formula & space group & functional & result \\
\hline
Mn2Ru4GaGe & R-3m & r²SCAN, with independent particles & optical constant k of the film at 248 nm 2.64; 248 nm refractive index (RI) of the film 1.52 \\
LaFeAl5 & No. 123 & r2SCAN & CIELAB lightness 80; redness (a*) 1; yellowness (b*) 3; colour coordinate C* (CIELAB) 4 \\
Bi2GeTe4 & No. 166 & HSE06 + spin-orbit coupling & intrinsic Seebeck coefficient along the a axis at room temperature -29 μV/K; intrinsic Seebeck coefficient along the a axis at 600 K 23 μV/K; intrinsic Seebeck coefficient along the a axis at 900 K 28 μV/K; intrinsic Seebeck coefficient along the c axis at room temperature 3 μV/K; intrinsic Seebeck coefficient along the c axis at 600 K 307 μV/K; intrinsic Seebeck coefficient along the c axis at 900 K 306 μV/K \\
Ca2Ag6Al3 & No. 167 & r2SCAN & unscreened Drude plasma energy 3.46 eV; minimum unscreened ħω_p over polarizations 3.40 eV; lowest plasmon energy 9.32 eV; localised surface plasmon Q factor (−ε1/ε2) for 633 nm light 0.74; solar-weighted absorptance of an optically thick sample 32 %; T_lum (film thickness 10 nm) 30 % \\